Calculated properties

Ca$_4$RhAg$_3$ in R$\bar{3}$m, no. 166 | mBEEF | cell volume V (hexagonal axes, Z = 3): 588.5 Å³
CeIrI in P$\bar{3}$m1, no. 164 | r2SCAN+rVV10 | conventional cell volume (6 atoms): 186.0 Å³
AuRhO$_2$ in P6$_3$/mmc, no. 194 | MACE-MPA-0 (machine-learned potential) | unit cell volume: 104.8 Å³ | number of formula units Z: 2 | volume per atom: 13.10 Å³
Na2ZnGe in Cmcm | r²SCAN | unit cell volume (16 atoms): 367.0 Å³
Ruddlesden–Popper Ba$_3$Zr$_2$O$_7$ | r²SCAN | volume of the conventional unit cell (Z = 2): 386.3 Å³
PaRuSn in C2/m | r²SCAN | volume of the unit cell: 278.0 Å³ | number of atoms in the cell: 12
Si$_5$GeN$_8$ in I$\bar{4}$, no. 82 | PBEsol | unit cell volume (28 atoms): 276.5 Å³
LaTa$_2$Ru$_3$ in P4/mmm, no. 123 | HISS | conventional cell volume: 106.6 Å³ | number of atoms in the cell: 6